| Formula | Space group | Method | Remark | Result |
|---|---|---|---|---|
| SbAs3Se6 | P21/m | HSE06 with spin–orbit coupling | - | intrinsic electrical conductivity in the most conductive direction divided by the relaxation time at 600 K 0.0029 ×10¹⁸ per Ω m s; intrinsic electrical conductivity in the most conductive direction divided by the relaxation time at 900 K 0.091 ×10¹⁸ per Ω m s; second-largest principal value of intrinsic σ/τ at 600 K 0.00087 ×10¹⁸ per Ω m s; second-largest principal value of intrinsic σ/τ at 900 K 0.023 ×10¹⁸ per Ω m s; σ3/τ (undoped, 600 K) 0.00026 ×10¹⁸ per Ω m s; σ3/τ (undoped, 900 K) 0.0078 ×10¹⁸ per Ω m s |
| Si3As4 | P-43m | HSE06 with spin–orbit coupling | - | intrinsic σ/τ at 600 K 0.0021 ×10¹⁸ per Ω m s; intrinsic σ/τ at 900 K 0.074 ×10¹⁸ per Ω m s |
| Ag2HgGeSe3S | Cm | HSE06 with spin–orbit coupling | - | intrinsic σ/τ at 600 K 0.0012 ×10¹⁸ per Ω m s; intrinsic σ/τ at 900 K 0.036 ×10¹⁸ per Ω m s |
| Al5Sb3Te3 | Pmm2 | r²SCAN with spin–orbit coupling | The undoped crystal's own electrons and holes change the coefficient by 10 μV/K or more up to 10¹⁸ per cm³ at 900 K, and the second set's often at heavier doping and lower temperature too. Those values hang on the gap, and on giving electrons and holes the same relaxation time. r2SCAN usually makes a gap too narrow. HSE06 gives these bands a gap of 1.43 eV | intrinsic σ/τ at 600 K 0.00011 ×10¹⁸ per Ω m s; intrinsic σ/τ at 900 K 0.0084 ×10¹⁸ per Ω m s |
| Hf2ZrPt4Sb4 | I-42m | r²SCAN with spin–orbit coupling | The undoped crystal's own electrons and holes change the coefficient by 10 μV/K or more up to 10¹⁸ per cm³ at 900 K, and the second set's often at heavier doping and lower temperature too. Those values hang on the gap, and on giving electrons and holes the same relaxation time. HSE06 gives these bands a gap of 1.33 eV | intrinsic σ/τ at 600 K 0.00011 ×10¹⁸ per Ω m s; intrinsic σ/τ at 900 K 0.0091 ×10¹⁸ per Ω m s |